Computed values

Compound & Space group & Method & Result \\
\hline
ZrTiTe3 & P21/m, No. 11 & r²SCAN+rVV10 & stiffness coefficient c46 8.8 GPa \\
RhBi2 & P21/c & DFT (r2SCAN) & stiffness coefficient c11 155 GPa; stiffness coefficient c12 62.8 GPa; stiffness coefficient c13 61.7 GPa; stiffness coefficient c22 187 GPa; stiffness coefficient c23 54.2 GPa; stiffness coefficient c33 147 GPa \\
Ba2Zn2SbAsF2 & P4mm, No. 99 & DFT (r2SCAN) & stiffness coefficient c11 105 GPa; stiffness coefficient c12 22.7 GPa; stiffness coefficient c13 35.8 GPa; stiffness coefficient c33 65.2 GPa; stiffness coefficient c44 24.3 GPa; stiffness coefficient c66 21.5 GPa \\
C17H14CuN3S & P-1, No. 2 & r²SCAN+rVV10 & stiffness coefficient c44 8.3 GPa; stiffness coefficient c55 9.8 GPa; stiffness coefficient c66 6.6 GPa; stiffness coefficient c14 -0.4 GPa; stiffness coefficient c15 -7.9 GPa; stiffness coefficient c16 0.1 GPa \\
Sc3Ni2In & P4/mmm, No. 123 & DFT (r2SCAN) & stiffness coefficient c11 155 GPa; stiffness coefficient c12 60.0 GPa; stiffness coefficient c13 79.4 GPa; stiffness coefficient c33 119 GPa; stiffness coefficient c44 52.9 GPa; stiffness coefficient c66 45.2 GPa \\
PdTe2 & Cmc21 & r²SCAN+rVV10 & stiffness coefficient c11 100 GPa; stiffness coefficient c12 49.4 GPa; stiffness coefficient c13 29.2 GPa; stiffness coefficient c22 101 GPa; stiffness coefficient c23 29.2 GPa; stiffness coefficient c33 55.0 GPa \\
MgCdZn2S4 & I-42m & DFT (r2SCAN) & stiffness coefficient c11 86.7 GPa; stiffness coefficient c12 58.4 GPa; stiffness coefficient c13 58.6 GPa; stiffness coefficient c33 92.8 GPa; stiffness coefficient c44 34.9 GPa; stiffness coefficient c66 38.4 GPa \\
Na10Co4O9 & P-1, No. 2 & r²SCAN+U & stiffness coefficient c24 -2.0 GPa; stiffness coefficient c25 -1.0 GPa; stiffness coefficient c26 0.6 GPa; stiffness coefficient c34 -1.6 GPa; stiffness coefficient c35 -6.8 GPa; stiffness coefficient c36 3.2 GPa \\